First-principles data

| compound | symmetry | theory | remark | result |
|---|---|---|---|---|
| HfVN<sub>2</sub> | R3m | DFT-PBEsol | - | ω<sub>p</sub> ∥ c 2.959 eV; orientation-averaged ρλ product 14.57 10⁻¹⁶ Ω m²; in-plane ρλ product 13.93 10⁻¹⁶ Ω m²; ρ<sub>0λ</sub> along c 16.08 10⁻¹⁶ Ω m²; Poisson's ratio (Voigt–Reuss–Hill average) 0.342; longitudinal wave velocity of the polycrystalline aggregate 5.855 km s⁻¹ |
| LaAl<sub>2</sub>Ge<sub>2</sub> | P-3m1 | DFT-r2SCAN | doubtful | ω<sub>p</sub> ∥ c 1.854 eV; ρ<sub>0λ</sub> along c 74.28 10⁻¹⁶ Ω m² |